Calculated properties

Q: What does r2SCAN+rVV10 give for a neutral vacancy on the Pt sublattice (V_Pt) in mitrofanovite Pt3Te4 (Pt-rich chemical potential, lattice site 6c, frac. coords. [0, 0, 0.15])?
A: The ΔE_f without atomic relaxation is 2.41 eV and the net moment change is 0.0 Bohr magnetons.

Task: estimate the r2SCAN+U result for the (010) surface of Gd4Mo4O11 [Pbam] (ending in Gd over Gd and 4 O, from the bulk band edges).
Answer: surface ionization energy 2.0 eV

Task: estimate the r2SCAN shifted to the HSE06 gap result for rhombohedral Ba6Nb4O18Sn [R-3m].
Answer: direct absorption edge (α = 1 μm⁻¹) 4.97 eV, computed absorption onset energy minus bandgap 0.21 eV, direct absorption edge (α = 10 μm⁻¹) 5.29 eV, 589 nm absorption coefficient due to k-conserving transitions 0.00 per μm and ideal solar cell efficiency for a 0.5 μm thick absorber with direct absorption only 0.0 %

Task: estimate the r2SCAN+U result for MnIn(BO3)2 [P-1] (at 600 K).
Answer: phononic part of the thermal conductivity 5.6 W/(m K), lattice thermal conductivity without isotope scattering 5.7 W/(m K), lattice thermal conductivity of a polycrystal with 100 nm grains 4.3 W/(m K), thermal diffusivity α (lattice only) 1.6 mm²/s, volumetric heat capacity at constant volume 3.58 MJ/(m³ K) and anharmonic linewidth/frequency (heat-capacity-weighted, %) 2.5